First-principles data

SnRbGeCl5 (C2/c) by r2SCAN+rVV10 → cell volume V (Z = 4) 1007 Å³
Sn2CaSe3 (I4/mmm) by optB88-vdW → cell volume V (Z = 2) 328.2 Å³
BiTlGe2N4 (I-4) by DFT (PBEsol) → cell volume V (16 atoms) 235.7 Å³
CdCuPr (P-62m) by r2SCAN meta-GGA → cell volume V (Z = 3) 203.2 Å³
Rh7Ti4Ge6 (Im-3m) by r2SCAN meta-GGA → cell volume V (34 atoms) 506.6 Å³
Y2N (R-3m) by MACE-MPA-0 (machine-learned potential) → cell volume V (hexagonal axes) 188.1 Å³, number of atoms in the cell 9
LaInS2 (P63/mmc) by r2SCAN+rVV10 → cell volume V (8 atoms) 228.3 Å³
Al3InP2Sb2 (Fmm2) by DFT (PBEsol) → cell volume V 822.7 Å³, number of formula units Z 4, volume per atom 25.71 Å³
Cd2Hg3S5 (R3m) by Stillinger-Weber (force field) → cell volume V (hexagonal axes) 750.4 Å³, number of formula units Z 3
ZnPb2SSe2 (Cmc21) by PET-MAD-S 1.6 (machine-learned potential) → cell volume V 681.2 Å³, number of atoms in the cell 24
ZrCaN2 (R-3m) by vdW-DF2 → cell volume V (hexagonal axes, Z = 3) 168.3 Å³
IrNiBaRbO6 (R-3m) by r2SCAN meta-GGA → cell volume V (hexagonal axes, Z = 6) 823.2 Å³, volume per atom 13.72 Å³
Be3K2Te4 (C222) by r2SCAN+rVV10 → cell volume V 483.8 Å³, number of atoms in the cell 18, volume per atom 26.88 Å³
zincblende CdSe (F-43m) by r2SCAN+rVV10 → cell volume V 227.2 Å³, number of formula units Z 4
ordered W0.5Mo0.5O3 (Pmm2) by PET-MAD-S 1.6 (machine-learned potential) → cell volume V 112.7 Å³, number of atoms in the cell 8
GaAgO2 (P3m1) by MACE-MPA-0 (machine-learned potential) → cell volume V (Z = 1) 48.70 Å³
InAu8 (I4/mmm) by PET-MAD-S 1.6 (machine-learned potential) → cell volume V 327.4 Å³, number of formula units Z 2
Al2CoO4 (Fd-3m) by DFT (PBEsol) (remark: not the ground state) → cell volume V 530.5 Å³, number of formula units Z 8
cubic TiO by LAK → cell volume V 80.39 Å³, number of formula units Z 4, volume per atom 10.05 Å³
ZnO (F-43m) by DFT (PBEsol) → cell volume V (8 atoms) 94.73 Å³
GaYBa2Te5 (Cmc21) by r2SCAN+rVV10 → cell volume V (Z = 4) 1274 Å³
Sr2Ca2SiGe (P-4m2) by r2SCAN meta-GGA → cell volume V (6 atoms) 203.9 Å³
PbAl3Ta2 (Fmmm) by OFR2 → cell volume V (24 atoms) 525.2 Å³, volume per atom 21.88 Å³
Ru3Ir (Pmm2) by DFT-LDA → cell volume V 53.32 Å³, number of atoms in the cell 4
Sn2RbCl5 (I4/mcm) by r2SCAN+rVV10 → cell volume V 897.0 Å³, number of atoms in the cell 32, volume per atom 28.03 Å³
FeIr5 (C2/m) by r2SCAN meta-GGA → cell volume V 167.0 Å³, number of formula units Z 2
SnLiRbCl6 (P312) by PET-OMat-S+D3(BJ) (machine-learned potential) → cell volume V (Z = 1) 263.9 Å³, volume per atom 29.32 Å³
Ga7Cu2Sr3 (C2/m) by r2SCAN meta-GGA → cell volume V (24 atoms) 481.9 Å³, volume per atom 20.08 Å³
La2PSb (R-3m) by DFT (PBEsol) → cell volume V (hexagonal axes) 359.0 Å³, number of formula units Z 3, volume per atom 29.92 Å³
Al4Ga4Se7S (P3m1) by HSE06+D3 → cell volume V 396.1 Å³, number of formula units Z 1
Rb2HgPdF6 (Fm-3m) by r2SCAN meta-GGA → cell volume V (40 atoms) 692.8 Å³
In3Pt2 (P-3m1) by r2SCAN meta-GGA → cell volume V (5 atoms) 100.5 Å³